{"compound": "Cu₄SrSbP₂", "space_group": "P4/mmm", "method": "DFT (r2SCAN)", "spectral extent of optical hyperbolicity [eV]": 0.00, "mean imaginary part of the interband dielectric function from 800 to 2500 nm": 28}
{"compound": "AuMgCa₂N", "space_group": "P4/mmm", "method": "DFT (r2SCAN)", "spectral extent of optical hyperbolicity [eV]": 0.00, "mean imaginary part of the interband dielectric function from 800 to 2500 nm": 16}
{"compound": "PtRhSc₂", "space_group": "P4/mmm", "method": "DFT (r2SCAN)", "spectral extent of optical hyperbolicity [eV]": 0.00, "mean imaginary part of the interband dielectric function from 800 to 2500 nm": 28}
{"compound": "Fe3Al", "space_group": "P4/mmm", "method": "DFT (r2SCAN)", "spectral extent of optical hyperbolicity [eV]": 0.00, "mean imaginary part of the interband dielectric function from 800 to 2500 nm": 39}
{"compound": "ZrSc₃O", "space_group": "P4/mmm", "method": "DFT (r2SCAN)", "spectral extent of optical hyperbolicity [eV]": 0.00, "mean imaginary part of the interband dielectric function from 800 to 2500 nm": 28}
{"compound": "IrRhLa", "space_group": "Imma", "method": "DFT (r2SCAN)", "spectral extent of optical hyperbolicity [eV]": 0.00, "mean imaginary part of the interband dielectric function from 800 to 2500 nm": 60}
{"compound": "Al₃RhSc₄", "space_group": "P4/mmm", "method": "DFT (r2SCAN)", "spectral extent of optical hyperbolicity [eV]": 0.00, "mean imaginary part of the interband dielectric function from 800 to 2500 nm": 21}
{"compound": "RuMoNb", "space_group": "P4/nmm", "method": "DFT (r2SCAN)", "spectral extent of optical hyperbolicity [eV]": 0.00, "mean imaginary part of the interband dielectric function from 800 to 2500 nm": 54}
{"compound": "CaLa3Zn4", "space_group": "P4/mmm", "method": "DFT (r2SCAN)", "spectral extent of optical hyperbolicity [eV]": 0.00, "mean imaginary part of the interband dielectric function from 800 to 2500 nm": 37}
{"compound": "Li2RhH4", "space_group": "I4/mmm", "method": "DFT (r2SCAN)", "spectral extent of optical hyperbolicity [eV]": 1.27, "mean imaginary part of the interband dielectric function from 800 to 2500 nm": 0.16}
{"compound": "Al₃Ir₂Sr", "space_group": "Cmcm", "method": "DFT (r2SCAN)", "spectral extent of optical hyperbolicity [eV]": 0.00, "mean imaginary part of the interband dielectric function from 800 to 2500 nm": 39}
{"compound": "Sn₈MgLa₂", "space_group": "P4/mmm", "method": "DFT (r2SCAN)", "spectral extent of optical hyperbolicity [eV]": 0.00, "mean imaginary part of the interband dielectric function from 800 to 2500 nm": 56}